{"compound": "Sr3Ta5O15", "space_group": "P4/mbm", "system": "double counting: following, bands: pbesol, kelvin: 600", "method": "PBEsol+DMFT at 600 K with no U on the anions", "magnetic-ion contribution to the states at the poorer edge of the DMFT gap (0 if there is no gap or a wide band sets it) [%]": 0.00}
{"compound": "Fe6Ga5", "space_group": "C2/m", "method": "r2SCAN+DMFT at 600 K with a fixed double counting", "magnetic-ion contribution to the states at the poorer edge of the DMFT gap (0 if there is no gap or a wide band sets it) [%]": 0.00, "DMFT average long-lived local moment per Fe atom [Bohr magnetons]": 1.46}
{"compound": "Pd4CoNb", "space_group": "P4/nmm", "system": "double counting: fixed, bands: r2scan, kelvin: 600", "method": "r2SCAN+DMFT at 600 K with a fixed double counting", "magnetic-ion contribution to the states at the poorer edge of the DMFT gap (0 if there is no gap or a wide band sets it) [%]": 0.00}
{"compound": "Mn3Ta3C", "space_group": "P4/mmm", "method": "PBEsol+DMFT at 600 K with a fixed double counting", "magnetic-ion contribution to the states at the poorer edge of the DMFT gap (0 if there is no gap or a wide band sets it) [%]": 0.00}
{"compound": "Zr2VMn3", "space_group": "P63/mmc", "system": "double counting: fixed, bands: pbesol, kelvin: 600", "method": "PBEsol+DMFT at 600 K with a fixed double counting", "magnetic-ion contribution to the states at the poorer edge of the DMFT gap (0 if there is no gap or a wide band sets it) [%]": 0.00}
{"compound": "iron ditelluride (FeTe2)", "space_group": "C2/m", "system": "double counting: fixed, bands: r2scan, kelvin: 600", "method": "r2SCAN+DMFT at 600 K with a fixed double counting", "magnetic-ion contribution to the states at the poorer edge of the DMFT gap (0 if there is no gap or a wide band sets it) [%]": 0.00}
{"compound": "CdI2-type titanium(IV) telluride", "method": "r2SCAN+DMFT at 600 K with a fixed double counting", "magnetic-ion contribution to the states at the poorer edge of the DMFT gap (0 if there is no gap or a wide band sets it) [%]": 0.00}
{"compound": "low-temperature Al11Mn4", "system": "j: 0.57, double counting: fixed, bands: pbesol, kelvin: 600", "method": "PBEsol+DMFT at 600 K with J = 0.57 eV and a fixed double counting", "magnetic-ion contribution to the states at the poorer edge of the DMFT gap (0 if there is no gap or a wide band sets it) [%]": 0.00}
{"compound": "Cu3O4", "space_group": "P-1", "method": "r2SCAN+DMFT at 600 K", "magnetic-ion contribution to the states at the poorer edge of the DMFT gap (0 if there is no gap or a wide band sets it) [%]": 0.00}
{"compound": "RuMn4Ta5", "space_group": "P4/mmm", "method": "r2SCAN+DMFT at 600 K with a fixed double counting", "magnetic-ion contribution to the states at the poorer edge of the DMFT gap (0 if there is no gap or a wide band sets it) [%]": 0.00, "DMFT average long-lived local moment per Mn atom [Bohr magnetons]": 0.06}
{"compound": "Sn4Ni3Y4", "space_group": "R3", "system": "double counting: fixed, kelvin: 600", "method": "PBEsol+DMFT at 600 K with a fixed double counting", "magnetic-ion contribution to the states at the poorer edge of the DMFT gap (0 if there is no gap or a wide band sets it) [%]": 0.00}
{"compound": "Ni3CoSi4", "space_group": "Pm", "method": "r2SCAN+DMFT at 600 K with a fixed double counting", "magnetic-ion contribution to the states at the poorer edge of the DMFT gap (0 if there is no gap or a wide band sets it) [%]": 0.00}
{"compound": "Ir6MnW5", "space_group": "Pmm2", "system": "double counting: fixed, bands: r2scan, kelvin: 600", "method": "r2SCAN+DMFT at 600 K with a fixed double counting", "magnetic-ion contribution to the states at the poorer edge of the DMFT gap (0 if there is no gap or a wide band sets it) [%]": 0.00}
{"compound": "VNb8CrO7", "space_group": "P4/mmm", "system": "double counting: following, bands: pbesol, kelvin: 600", "method": "PBEsol+DMFT at 600 K", "magnetic-ion contribution to the states at the poorer edge of the DMFT gap (0 if there is no gap or a wide band sets it) [%]": 0.00}
{"compound": "MnTiN", "space_group": "P4/nmm", "system": "double counting: following, bands: r2scan, kelvin: 600", "method": "r2SCAN+DMFT at 600 K", "magnetic-ion contribution to the states at the poorer edge of the DMFT gap (0 if there is no gap or a wide band sets it) [%]": 0.00}
{"compound": "layered perovskite MoSr2O4", "system": "double counting: following, kelvin: 600", "method": "r2SCAN+DMFT at 600 K", "magnetic-ion contribution to the states at the poorer edge of the DMFT gap (0 if there is no gap or a wide band sets it) [%]": 0.00}
{"compound": "Mn6SiB2", "space_group": "Immm", "method": "r2SCAN+DMFT at 600 K with a fixed double counting", "magnetic-ion contribution to the states at the poorer edge of the DMFT gap (0 if there is no gap or a wide band sets it) [%]": 0.00}
{"compound": "Ni4CdTl3O14", "space_group": "R-3m", "system": "double counting: following, bands: r2scan, kelvin: 600", "method": "r2SCAN+DMFT at 600 K", "magnetic-ion contribution to the states at the poorer edge of the DMFT gap (0 if there is no gap or a wide band sets it) [%]": 0.00}
{"compound": "Pd2RhCo2", "space_group": "I4/mmm", "system": "double counting: fixed, kelvin: 600", "method": "PBEsol+DMFT at 600 K with a fixed double counting", "magnetic-ion contribution to the states at the poorer edge of the DMFT gap (0 if there is no gap or a wide band sets it) [%]": 0.00, "DMFT average long-lived local moment per Co atom [Bohr magnetons]": 1.50}
{"compound": "Co3MnGe2", "space_group": "P-3m1", "method": "r2SCAN+DMFT at 600 K with a fixed double counting", "magnetic-ion contribution to the states at the poorer edge of the DMFT gap (0 if there is no gap or a wide band sets it) [%]": 0.00}
{"compound": "Ti2Mo3Mn6In", "space_group": "Immm", "system": "double counting: fixed, bands: pbesol, kelvin: 600", "method": "PBEsol+DMFT at 600 K with a fixed double counting", "magnetic-ion contribution to the states at the poorer edge of the DMFT gap (0 if there is no gap or a wide band sets it) [%]": 0.00}
{"compound": "Mn2Ga3", "space_group": "P4/m", "method": "PBEsol+DMFT at 600 K with a fixed double counting", "magnetic-ion contribution to the states at the poorer edge of the DMFT gap (0 if there is no gap or a wide band sets it) [%]": 0.00, "DMFT average long-lived local moment per Mn atom [Bohr magnetons]": 2.83}
{"compound": "Ni3CoFe5YSi4", "space_group": "Ima2", "system": "double counting: fixed, bands: pbesol, kelvin: 600", "method": "PBEsol+DMFT at 600 K with a fixed double counting", "magnetic-ion contribution to the states at the poorer edge of the DMFT gap (0 if there is no gap or a wide band sets it) [%]": 0.00}
{"compound": "Sn4Pd5Co2Sc4", "space_group": "P-42m", "system": "double counting: fixed, bands: r2scan, kelvin: 600", "method": "r2SCAN+DMFT at 600 K with a fixed double counting", "magnetic-ion contribution to the states at the poorer edge of the DMFT gap (0 if there is no gap or a wide band sets it) [%]": 0.00}